Simulation summary

r2SCAN predicts that Ni2AlSi in P21 has a 3d orbital population per Ni atom (occupied states) of 8.9, an occupied Ni 3d band center relative to the Fermi level of -2.89 eV, a 3p orbital population per Al atom (occupied states) of 2.4, an occupied Al 3p band center relative to the Fermi level of -5.18 eV, a 3p orbital population per Si atom (occupied states) of 3.0 and an occupied Si 3p band center relative to the Fermi level of -5.31 eV. r²SCAN+U predicts that MnZnCa₂O₅ in Cmc2₁ has a 3d orbital population per Zn atom (occupied states) of 9.9, a centroid of the occupied Zn 3d PDOS (E_VBM = 0) of -4.79 eV, a 3d orbital population per Mn atom (occupied states) of 4.8, a centroid of the occupied Mn 3d PDOS (E_VBM = 0) of -4.18 eV, a 2p orbital population per O atom (occupied states) of 5.2 and a centroid of the occupied O 2p PDOS (E_VBM = 0) of -2.55 eV. r²SCAN+rVV10 gives C₁₀H₁₆N₄O₉Pb in P1̄ a 2p orbital population per N atom (occupied states) of 3.2, a centroid of the occupied N 2p PDOS (E_VBM = 0) of -4.31 eV, a 1s orbital population per H atom (occupied states) of 0.5, a centroid of the occupied H 1s PDOS (E_VBM = 0) of -6.79 eV, a 6s orbital population per Pb atom (occupied states) of 2.0 and a centroid of the occupied Pb 6s PDOS (E_VBM = 0) of -4.87 eV. r2SCAN predicts that Ta₃P₆TeO₂₄ in R3 has a 5d orbital population per Ta atom (occupied states) of 2.1, a centroid of the occupied Ta 5d PDOS (E_VBM = 0) of -7.68 eV, a 3p orbital population per P atom (occupied states) of 1.0, a centroid of the occupied P 3p PDOS (E_VBM = 0) of -9.31 eV, a 5s orbital population per Te atom (occupied states) of 1.7 and a centroid of the occupied Te 5s PDOS (E_VBM = 0) of -11.54 eV. r2SCAN gives CoHo₂Ge₂ in C2/m a 5d orbital population per Ho atom (occupied states) of 2.2, an occupied Ho 5d band center relative to the Fermi level of -2.48 eV, a 3d orbital population per Co atom (occupied states) of 7.9, an occupied Co 3d band center relative to the Fermi level of -1.91 eV, a 4s orbital population per Ge atom (occupied states) of 1.3 and an occupied Ge 4s band center relative to the Fermi level of -8.97 eV. r2SCAN predicts that Nb₅Ta₆Sb in Immm has a 5d orbital population per Ta atom (occupied states) of 4.0, an occupied Ta 5d band center relative to the Fermi level of -1.75 eV, a 4d orbital population per Nb atom (occupied states) of 4.3, an occupied Nb 4d band center relative to the Fermi level of -1.75 eV, a 5s orbital population per Sb atom (occupied states) of 1.4 and an occupied Sb 5s band center relative to the Fermi level of -10.85 eV. r2SCAN predicts that In₃GeO₆ in Cmc2₁ has a 5s orbital population per In atom (occupied states) of 0.7, an occupied In 5s band center relative to the Fermi level of -7.65 eV, a 5p orbital population per In atom (occupied states) of 0.7, an occupied In 5p band center relative to the Fermi level of -6.73 eV, a 4s orbital population per Ge atom (occupied states) of 0.6 and an occupied Ge 4s band center relative to the Fermi level of -10.72 eV. r2SCAN predicts that Sn₂GaMg₄ in I4/mmm has a 5p orbital population per Sn atom (occupied states) of 3.8 and an occupied Sn 5p band center relative to the Fermi level of -2.63 eV. r2SCAN gives AgCu₂Pd₈ in C2/m a 4d orbital population per Pd atom (occupied states) of 9.3, an occupied Pd 4d band center relative to the Fermi level of -2.42 eV, a 3d orbital population per Cu atom (occupied states) of 9.8, an occupied Cu 3d band center relative to the Fermi level of -1.95 eV, a 4d orbital population per Ag atom (occupied states) of 9.8 and an occupied Ag 4d band center relative to the Fermi level of -4.24 eV. r²SCAN+rVV10 predicts that Ba₆Sb₂AsI₃ in C2/m has a 5p orbital population per Ba atom (occupied states) of 6.0, a centroid of the occupied Ba 5p PDOS (E_VBM = 0) of -13.17 eV, a 5s orbital population per Sb atom (occupied states) of 1.8, a centroid of the occupied Sb 5s PDOS (E_VBM = 0) of -7.22 eV, a 5p orbital population per Sb atom (occupied states) of 5.0 and a centroid of the occupied Sb 5p PDOS (E_VBM = 0) of -0.38 eV. r2SCAN gives RuO₂F in Pnna a 4d orbital population per Ru atom (occupied states) of 5.6, a centroid of the occupied Ru 4d PDOS (E_VBM = 0) of -4.11 eV, a 2p orbital population per O atom (occupied states) of 4.6, a centroid of the occupied O 2p PDOS (E_VBM = 0) of -3.54 eV, a 2p orbital population per F atom (occupied states) of 5.6 and a centroid of the occupied F 2p PDOS (E_VBM = 0) of -4.65 eV. r²SCAN+rVV10 predicts that Cs3La3US8 in R-3m has a 5f orbital population per U atom (occupied states) of 2.8, a centroid of the occupied U 5f PDOS (E_VBM = 0) of -0.94 eV, a 3p orbital population per S atom (occupied states) of 4.8 and a centroid of the occupied S 3p PDOS (E_VBM = 0) of -2.63 eV. r2SCAN gives copper aluminum diselenide in R3m a 3d orbital population per Cu atom (occupied states) of 9.8, an occupied Cu 3d band center relative to the Fermi level of -2.38 eV, a 3p orbital population per Al atom (occupied states) of 1.6, a 4p orbital population per Se atom (occupied states) of 4.7 and an occupied Se 4p band center relative to the Fermi level of -4.84 eV. r2SCAN predicts that La5Pb3P in P63/mcm has a 5d orbital population per La atom (occupied states) of 1.9, a 4f orbital population per La atom (occupied states) of 0.1, an occupied La 4f band center relative to the Fermi level of -1.20 eV, a 6s orbital population per Pb atom (occupied states) of 1.5, an occupied Pb 6s band center relative to the Fermi level of -8.15 eV and a 6p orbital population per Pb atom (occupied states) of 3.0. r²SCAN+U predicts that Pu₃GaRb₂O₁₂ in C2/m has a 6d orbital population per Pu atom (occupied states) of 1.6, a centroid of the occupied Pu 6d PDOS (E_VBM = 0) of -3.55 eV, a 5f orbital population per Pu atom (occupied states) of 4.7, a centroid of the occupied Pu 5f PDOS (E_VBM = 0) of -2.07 eV, a 2p orbital population per O atom (occupied states) of 4.5 and a centroid of the occupied O 2p PDOS (E_VBM = 0) of -2.55 eV. r2SCAN gives Y4Pt5Zn in C2/m a 4d orbital population per Y atom (occupied states) of 2.0, an occupied Y 4d band center relative to the Fermi level of -2.89 eV, a 5d orbital population per Pt atom (occupied states) of 9.1, an occupied Pt 5d band center relative to the Fermi level of -3.39 eV, a 3d orbital population per Zn atom (occupied states) of 10 and an occupied Zn 3d band center relative to the Fermi level of -7.40 eV. r2SCAN gives Ga₇Cu₂Y₃ in Cmmm a 4d orbital population per Y atom (occupied states) of 2.2, an occupied Y 4d band center relative to the Fermi level of -2.36 eV, a 3d orbital population per Cu atom (occupied states) of 9.6, an occupied Cu 3d band center relative to the Fermi level of -3.76 eV, a 4s orbital population per Ga atom (occupied states) of 1.1 and an occupied Ga 4s band center relative to the Fermi level of -6.48 eV. r2SCAN predicts that SnAgHo in P6₃mc has a 5p orbital population per Sn atom (occupied states) of 3.3 and an occupied Sn 5p band center relative to the Fermi level of -2.69 eV. r2SCAN gives Al₃La₉O₂ in P3̄m1 a 5d orbital population per La atom (occupied states) of 2.1, an occupied La 5d band center relative to the Fermi level of -1.46 eV, a 4f orbital population per La atom (occupied states) of 0.1, an occupied La 4f band center relative to the Fermi level of -1.55 eV, a 3p orbital population per Al atom (occupied states) of 2.1 and an occupied Al 3p band center relative to the Fermi level of -1.32 eV. r²SCAN+rVV10 gives Sb₃Se₄ in C2/m a 5s orbital population per Sb atom (occupied states) of 1.9, an occupied Sb 5s band center relative to the Fermi level of -9.16 eV, a 5p orbital population per Sb atom (occupied states) of 2.6, a 4p orbital population per Se atom (occupied states) of 4.4 and an occupied Se 4p band center relative to the Fermi level of -3.63 eV. r²SCAN+rVV10 predicts that La₄PSe₃ in Cmmm has a 5d orbital population per La atom (occupied states) of 2.1, a 4f orbital population per La atom (occupied states) of 0.2, an occupied La 4f band center relative to the Fermi level of -2.41 eV, a 3p orbital population per P atom (occupied states) of 3.7, an occupied P 3p band center relative to the Fermi level of -2.80 eV and a 4p orbital population per Se atom (occupied states) of 4.5. r²SCAN+rVV10 predicts that AcLiNI in R3m has a 5p orbital population per I atom (occupied states) of 5.4 and a centroid of the occupied I 5p PDOS (E_VBM = 0) of -3.30 eV. r2SCAN predicts that AuCoTe₂ in R3̄m has a 3d orbital population per Co atom (occupied states) of 7.9, an occupied Co 3d band center relative to the Fermi level of -2.10 eV, a 5d orbital population per Au atom (occupied states) of 9.7, an occupied Au 5d band center relative to the Fermi level of -3.89 eV, a 5s orbital population per Te atom (occupied states) of 1.8 and an occupied Te 5s band center relative to the Fermi level of -12.19 eV. r²SCAN+rVV10 predicts that NbTaSe₄ in C2/m has a 5d orbital population per Ta atom (occupied states) of 3.8, a 4d orbital population per Nb atom (occupied states) of 4.1, a 4p orbital population per Se atom (occupied states) of 4.3 and an occupied Se 4p band center relative to the Fermi level of -3.65 eV.